- Y2SiO4S in Pbcm, at 300 K: DFT (r2SCAN) frequency at 50% cumulative lattice thermal conductivity for 100 nm grains 88 cm-1, frequency at 90% cumulative lattice thermal conductivity for 100 nm grains 273 cm-1
- cubic Co2GeS4 in Fd-3m, at 600 K: DFT (r2SCAN) frequency at 50% cumulative lattice thermal conductivity for 100 nm grains 86 cm-1, frequency at 90% cumulative lattice thermal conductivity for 100 nm grains 199 cm-1
- orthorhombic SrB4S7 in Pmn2_1, at 300 K: DFT (r2SCAN) frequency at 50% cumulative lattice thermal conductivity for 100 nm grains 132 cm-1, frequency at 90% cumulative lattice thermal conductivity for 100 nm grains 333 cm-1
- tetragonal Ag2MgGeTe4 in I-42m, at 300 K: r2SCAN+rVV10 frequency at 50% cumulative lattice thermal conductivity for 100 nm grains 37 cm-1, frequency at 90% cumulative lattice thermal conductivity for 100 nm grains 88 cm-1
- Ba2CaB2S6 in C2/m, at 300 K: DFT (r2SCAN) frequency at 50% cumulative lattice thermal conductivity for 100 nm grains 43 cm-1, frequency at 90% cumulative lattice thermal conductivity for 100 nm grains 178 cm-1
- cubic LiInRh4O8 in F-43m, at 600 K: DFT (r2SCAN) frequency at 50% cumulative lattice thermal conductivity for 100 nm grains 89 cm-1, frequency at 90% cumulative lattice thermal conductivity for 100 nm grains 239 cm-1
- rhombohedral BaC2O2N2 in R-3c, at 600 K: DFT (r2SCAN) frequency at 50% cumulative lattice thermal conductivity for 100 nm grains 44 cm-1, frequency at 90% cumulative lattice thermal conductivity for 100 nm grains 119 cm-1
- layered LiCrO2, at 600 K: r2SCAN+U frequency at 50% cumulative lattice thermal conductivity for 100 nm grains 184 cm-1, frequency at 90% cumulative lattice thermal conductivity for 100 nm grains 501 cm-1
- orthorhombic Fe3(BO3)2 in Pnnm, at 600 K: r2SCAN+U frequency at 50% cumulative lattice thermal conductivity for 100 nm grains 88 cm-1, frequency at 90% cumulative lattice thermal conductivity for 100 nm grains 395 cm-1
- monoclinic ZnNiAlO4 in C2/c, at 300 K: r2SCAN+U frequency at 50% cumulative lattice thermal conductivity for 100 nm grains 115 cm-1, frequency at 90% cumulative lattice thermal conductivity for 100 nm grains 304 cm-1
- Na2AgAs in Cmcm, at 300 K: DFT (r2SCAN) frequency at 50% cumulative lattice thermal conductivity for 100 nm grains 49 cm-1, frequency at 90% cumulative lattice thermal conductivity for 100 nm grains 131 cm-1
- orthorhombic BaMgMnTe3 in Cmcm, at 300 K: r2SCAN+rVV10 frequency at 50% cumulative lattice thermal conductivity for 100 nm grains 46 cm-1, frequency at 90% cumulative lattice thermal conductivity for 100 nm grains 90 cm-1
- LaZnAsSe in R-3m, at 300 K: r2SCAN+rVV10 frequency at 50% cumulative lattice thermal conductivity for 100 nm grains 47 cm-1, frequency at 90% cumulative lattice thermal conductivity for 100 nm grains 90 cm-1
- rhombohedral NaLuS2 in R-3m, at 600 K: DFT (r2SCAN) frequency at 50% cumulative lattice thermal conductivity for 100 nm grains 75 cm-1, frequency at 90% cumulative lattice thermal conductivity for 100 nm grains 154 cm-1
- wurtz-kesterite Cu2ZnSiS4, at 300 K: DFT (r2SCAN) frequency at 50% cumulative lattice thermal conductivity for 100 nm grains 51 cm-1, frequency at 90% cumulative lattice thermal conductivity for 100 nm grains 82 cm-1
- cubic CsC10 in Im-3, at 300 K: DFT (r2SCAN) frequency at 50% cumulative lattice thermal conductivity for 100 nm grains 46 cm-1, frequency at 90% cumulative lattice thermal conductivity for 100 nm grains 80 cm-1
- Ra2PbO4 in I4/mmm, at 300 K: DFT (r2SCAN) frequency at 50% cumulative lattice thermal conductivity for 100 nm grains 62 cm-1, frequency at 90% cumulative lattice thermal conductivity for 100 nm grains 261 cm-1
- monoclinic TiV2Se4 in C2/m, at 300 K: DFT (r2SCAN) frequency at 50% cumulative lattice thermal conductivity for 100 nm grains 73 cm-1, frequency at 90% cumulative lattice thermal conductivity for 100 nm grains 153 cm-1
- monoclinic RbEu2F8 in C2/m, at 300 K: DFT (r2SCAN) frequency at 50% cumulative lattice thermal conductivity for 100 nm grains 58 cm-1, frequency at 90% cumulative lattice thermal conductivity for 100 nm grains 194 cm-1
- CeMg2H7 in P41212, at 300 K: DFT (r2SCAN) frequency at 50% cumulative lattice thermal conductivity for 100 nm grains 73 cm-1, frequency at 90% cumulative lattice thermal conductivity for 100 nm grains 204 cm-1
- orthorhombic CsIn7S9 in Pmmn, at 300 K: r2SCAN+rVV10 frequency at 50% cumulative lattice thermal conductivity for 100 nm grains 49 cm-1, frequency at 90% cumulative lattice thermal conductivity for 100 nm grains 133 cm-1
- tetragonal Cu2InAlSe4 in I-42m, at 300 K: DFT (r2SCAN) frequency at 50% cumulative lattice thermal conductivity for 100 nm grains 43 cm-1, frequency at 90% cumulative lattice thermal conductivity for 100 nm grains 84 cm-1
- rhombohedral ZnMnTi2O6 in R3, at 300 K: r2SCAN+U frequency at 50% cumulative lattice thermal conductivity for 100 nm grains 89 cm-1, frequency at 90% cumulative lattice thermal conductivity for 100 nm grains 291 cm-1
- monoclinic GaMoO3 in C2/c, at 300 K: r2SCAN+U frequency at 50% cumulative lattice thermal conductivity for 100 nm grains 80 cm-1, frequency at 90% cumulative lattice thermal conductivity for 100 nm grains 217 cm-1
- monoclinic Na2Tm2B2TeO10 in P2_1/c, at 600 K: DFT (r2SCAN) frequency at 50% cumulative lattice thermal conductivity for 100 nm grains 64 cm-1, frequency at 90% cumulative lattice thermal conductivity for 100 nm grains 394 cm-1
- Na2SnTeO6 in P21/c, at 300 K: DFT (r2SCAN) frequency at 50% cumulative lattice thermal conductivity for 100 nm grains 97 cm-1, frequency at 90% cumulative lattice thermal conductivity for 100 nm grains 268 cm-1
- Ti6O in P-31m, at 600 K: DFT (r2SCAN) frequency at 50% cumulative lattice thermal conductivity for 100 nm grains 142 cm-1, frequency at 90% cumulative lattice thermal conductivity for 100 nm grains 215 cm-1
- monoclinic SnSi2S6 in C2/c, at 300 K: DFT (r2SCAN) frequency at 50% cumulative lattice thermal conductivity for 100 nm grains 46 cm-1, frequency at 90% cumulative lattice thermal conductivity for 100 nm grains 138 cm-1
- rhombohedral BiMg2ScO6 in R3, at 300 K: DFT (r2SCAN) frequency at 50% cumulative lattice thermal conductivity for 100 nm grains 85 cm-1, frequency at 90% cumulative lattice thermal conductivity for 100 nm grains 268 cm-1
- tetragonal Ca2Mg2As2O in I4/mmm, at 600 K: DFT (r2SCAN) frequency at 50% cumulative lattice thermal conductivity for 100 nm grains 100 cm-1, frequency at 90% cumulative lattice thermal conductivity for 100 nm grains 203 cm-1
- monoclinic AuPS2 in Pm, at 300 K: r2SCAN+rVV10 frequency at 50% cumulative lattice thermal conductivity for 100 nm grains 100 cm-1, frequency at 90% cumulative lattice thermal conductivity for 100 nm grains 223 cm-1
- rhombohedral NaLaSe2 in R-3m, at 300 K: r2SCAN+rVV10 frequency at 50% cumulative lattice thermal conductivity for 100 nm grains 67 cm-1, frequency at 90% cumulative lattice thermal conductivity for 100 nm grains 132 cm-1